Computed values

* C2H4CdN8O2 (P-1): r2SCAN+rVV10 ΔE_hull 214 meV/atom, cohesive energy E_c 4.36 eV/atom, ρ 2.78 g/cm³
* CuNiFeS4 (Imma): r2SCAN+rVV10 ρ 4.51 g/cm³, cohesive energy E_c 4.15 eV/atom, D(E_F) 0.404 per eV per atom
* NiSeO3 (Pnma), for T = 300 K: r2SCAN+U κ_L along a in a single 100 nm grain 4.7 W/m·K, lattice thermal conductivity along the b axis within a single 100 nm grain 5.3 W/m·K, lattice contribution to the thermal conductivity along c within one grain of size 100 nm 5.4 W/m·K
* Ag(111) on top of Hf5Ge3(0001): r2SCAN+rVV10 work of interfacial separation 2.71 J/m², smallest cross-interface atomic separation 2.73 Å, contact potential difference Φ(Ag) − Φ(Hf5Ge3) 1.13 eV